Simulation summary

r2SCAN gives Sc₃NiAl₃Ge₂ (P6̄2m) (spin-orbit: if heavy) a phonon-limited resistivity along the most conductive direction at room temperature of 29.66 micro-ohm cm, a maximum-to-minimum directional resistivity ratio of 1.67, a phonon contribution to the resistivity at 77 K from Ziman's formula with the r2SCAN functional and any spin-orbit coupling (SOC) correction of 3.52 micro-ohm cm, a (1/ρ)(dρ/dT) of the phonon-limited resistivity at room temperature in r2SCAN with any SOC correction of 0.390 % per K, an electron Drude lifetime τD at room temperature from r2SCAN, with spin–orbit correction if any of 13.8 fs and a plasma energy ħω_p calculated with r2SCAN, including any SOC shift of 3.22 eV.
PBEsol predicts that Hf₄Si₃AsTe₄ (P4̄2m) has a phonon-limited resistivity along the most conductive direction at room temperature of 12.99 micro-ohm cm, a maximum-to-minimum directional resistivity ratio of 6.37, a resistivity due to phonon scattering at 77 K, calculated with Ziman's formula of 2.43 micro-ohm cm, a phonon-limited (1/ρ)(dρ/dT) at room temperature of 0.384 % per K, an electron momentum relaxation time at room temperature (Drude model) of 24.3 fs and a plasma frequency (PBEsol) of 3.34 eV.